DFT results

formula  functional  remark  result
trigonal HfS2(0001) deposited on orthorhombic CuSbS2(001)  r2SCAN+rVV10  -  work of separation W_sep 0.378 J/m^2; closest atomic contact across the interface 2.40 Å; interface dipole 0.0940 eV
Pm-3n Nb3Ge(111) on R3m InSe(0001)  r2SCAN+rVV10  this method failed a lab check: work of separation  work of separation W_sep 1.99 J/m^2
P21/c NdCuS2(001) on P-3m1 MgCl2(0001)  r2SCAN+rVV10  -  work of separation W_sep 0.16 J/m^2; closest atomic contact across the interface 3.30 Å; interface dipole 0.26 eV
rhombohedral RbIO3(11-20) deposited on tetragonal BaTiO3(110)  r2SCAN+rVV10  -  work of separation W_sep 0.80 J/m^2; closest atomic contact across the interface 2.12 Å; interface dipole -0.33 eV